| compound | symmetry | method | remark | result |
|---|---|---|---|---|
| Cu2AgIn | Fm-3m | r²SCAN | - | cell volume V (Z = 4) 244.5 Å³ |
| CdMnSc₂C | P4/mmm | SevenNet-l3i5 (machine-learned potential) | - | cell volume V 82.61 Å³; number of formula units Z 1; volume per atom 16.52 Å³ |
| Ru₃Fe | I4/mmm | r2SCAN+rVV10 | not the ground state | cell volume V (8 atoms) 104.7 Å³; volume per atom 13.09 Å³ |
| GaNi₂Dy | Pnma | PBE | - | cell volume V 257.3 Å³; number of formula units Z 4; volume per atom 16.08 Å³ |